Computed values

[DFT-HSE06] γ-lithium metaborate: unit cell volume = 113.6 Å³, number of formula units Z = 4
[r2SCAN+D3(BJ)] C₁₃H₆F₃I₂N [P2₁2₁2₁]: unit cell volume (Z = 4) = 1370 Å³
[DFT-PBEsol] ordered Hf₀.₅Ti₀.₅Se₂ [P2₁]: unit cell volume (12 atoms) = 254.1 Å³, volume per atom = 21.18 Å³
[SevenNet-0 (machine-learned potential)] Ni3 Zr5 [P4/mmm]: unit cell volume = 146.1 Å³, number of atoms in the cell = 8
[DFT-r2SCAN] americium [P6₃/mmc]: unit cell volume = 135.0 Å³, number of atoms in the cell = 4
[DFT-PBE] Co1 Er2 Fe2 Sn5 [Ibam]: unit cell volume (Z = 4) = 814.4 Å³
[r2SCAN+D3(BJ)] K2 Li1 Sb1 [R3m]: unit cell volume (hexagonal axes, 12 atoms) = 381.9 Å³
[DFT-r2SCAN] AlF3 [R3m]: unit cell volume (hexagonal axes) = 474.5 Å³, number of atoms in the cell = 36
[SevenNet-l3i5 (machine-learned potential)] Co3 Cu1 Mg1 Y1 [R3m]: unit cell volume (hexagonal axes) = 262.6 Å³, number of atoms in the cell = 18
[r2SCAN+U+rVV10] F6 Ni1 Pd2 [P2₁/c]: unit cell volume (18 atoms) = 228.1 Å³
[DFT-PBEsol] lanthanum lutetium oxide [P2₁/m]: unit cell volume (Z = 2) = 141.9 Å³
[DFT-PBE] GeSi4C5 [Cm]: unit cell volume = 217.6 Å³, number of formula units Z = 2, volume per atom = 10.88 Å³
[DFT-PBEsol] rock-salt hafnium carbide: unit cell volume (8 atoms) = 97.66 Å³
[HSEsol] Ga2 O6 Sr3 [R3̄c]: unit cell volume (hexagonal axes) = 3113 Å³, number of formula units Z = 18
[PET-OMat-S (machine-learned potential)] TiW2NbSi4 [Pmm2]: unit cell volume (8 atoms) = 121.4 Å³
[DFT (LDA)] SnIn2Te4 [R-3m]: unit cell volume (hexagonal axes, 21 atoms) = 628.3 Å³